Calculated properties

Within r²SCAN, NiPd3 in P63/mmc, hexagonal is found to have a site-resolved magnetic moment (Ni) of 1.24 μ_B and a site-resolved magnetic moment (Pd) of 0.32 μ_B.